DFT results

| Formula | Space group | Case | Functional | Remark | Result |
|---|---|---|---|---|---|
| LuAlTa2O8 (lutetium aluminum tantalum oxide) | #10 | - | r2SCAN+rVV10 | - | formation enthalpy -3.3 eV per atom |
| intermetallic MnNiZn2 | #225 | - | r2SCAN with spin–orbit coupling | - | spin magnetisation 0.87 T |
| intermetallic FeCo2Al3 | #139 | I4/mmm configuration, 67% heteroatomic pairs | MACE-MPA-0 (machine-learned potential) | - | polycrystalline transverse sound velocity 4.480 km/s; Debye characteristic temperature from elastic data 653.2 K |
| SrLiP | P63/mmc | - | r2SCAN | - | formation enthalpy -1.2 eV per atom |
| HgAg2GeTeSSe2 | #1 | - | r2SCAN | doubtful | harmonic mean of the directional hole effective masses 0.689 m_0 |
| ScMn2B6 | Immm | - | r2SCAN with spin–orbit coupling | - | m_orb(Sc) for M ∥ c -0.002 Bohr magnetons; Sc orbital moment for magnetization along the a axis 0.000 Bohr magnetons |
| Ti4Ru7Sb6 (titanium ruthenium antimonide) | #229 | - | r2SCAN | - | electron occupation of the 5p subshell per antimony atom 3.4; occupied Sb 5p band centre relative to EF -4.45 eV |
| LaPt5–Si(111) interface | - | - | r2SCAN | - | interface energy -1.20 J/m^2 |
| intermetallic Ni2CuGa | #59 | - | r2SCAN | - | ⟨q_Bader⟩(Ni) -0.18 e; ⟨q_Bader⟩(Cu) 0.00 e; ⟨q_Bader⟩(Ga) 0.37 e |
| CuLiCO3 | #73 | - | r2SCAN | - | formation enthalpy -1.4 eV per atom |
| intermetallic NiPdZnAl | #99 | - | r2SCAN | - | Fermi-level DOS projected onto Ni 3d orbitals (per eV per Ni atom) 0.57; Fermi-level DOS projected onto Pd 4d orbitals (per eV per Pd atom) 0.25; Fermi-level DOS projected onto Zn 3d orbitals (per eV per Zn atom) 0.009; Fermi-level DOS projected onto Al 3p orbitals (per eV per Al atom) 0.30 |
| MgSiAs2 | #33 | - | r2SCAN | - | lowest optical-branch frequency at the BZ center (negative for an imaginary mode) 66.16 cm-1 |
| InCdPS | #160 | point defect V_Cd, under the most favorable growth conditions for the defect | r2SCAN+rVV10 with HSE06 band edges | - | formation energy at the VBM for charge state -1 3.01 eV; formation energy at the VBM for charge state -2 3.99 eV |
| intermetallic NiInSn | #216 | - | PBEsol | without LO-TO splitting | top zone-centre optical mode 181 cm-1 |
| melt-quenched amorphous Si–C–N–H (49 at.% Si, 12 at.% C, 15 at.% N and 24 at.% H, 2.322 g/cm3) | - | - | r2SCAN+rVV10 | a learned potential made the glass | hydrostatic pressure 0.0 GPa |
| Ag2BaGeSeS3 | #8 | - | r2SCAN+rVV10 | - | convex hull distance ΔE_hull 5 meV/atom; E_coh per atom 3.97 eV per atom; density 5.20 g/cc |
| intermetallic Ti6Al7 | #166 | - | r2SCAN | - | maximum sphere-projected spin moment 0.41 Bohr magnetons |
| hexagonal Nb2AlC(0001)/TiSi2(001) (Fddd) | - | - | r2SCAN+rVV10 | - | work of interfacial separation 4.73 J/m^2; shortest interatomic distance across the interface 2.52 Å; work function of Nb2AlC minus that of TiSi2 1.08 eV |
| C13H20O6S | #2 | - | r2SCAN+rVV10 | - | effective mass of holes at 16° to the b-axis 41 m_0; mh at 12° to [100] 42 m_0 |
| Ru5Rh | R32 | - | HISS | - | average DOS within approximately ±0.2 eV of the Fermi level 0.716 states/eV per atom |
| NaCdVO4 (sodium cadmium vanadium oxide) | #63 | - | r2SCAN | - | average phonon frequency of the Na atoms 174 cm-1; average phonon frequency of the Cd atoms 124 cm-1; average phonon frequency of the V atoms 421 cm-1; average phonon frequency of the O atoms 415 cm-1 |
| WSeS | P-3m1 | - | phonons at Γ and the response to a field (r2SCAN+rVV10) | - | static dielectric constant εs (AMSET input) 11.2; effective PO phonon energy ħω_PO 30 meV |
| intermetallic Mg2ZnAl2 | #127 | - | r2SCAN | - | volume-normalised absorption cross-section of a small spherical particle in water over 400–700 nm 7.7 μm²/μm³; volume-normalised absorption cross-section of a small spherical particle in water over 700–1350 nm 2.9 μm²/μm³ |
| melt-quenched amorphous Zn0.51Al0.35Ga0.07Mg0.07O1.21 | - | - | r2SCAN+rVV10 | a learned potential made the glass | density 4.32 g/cc |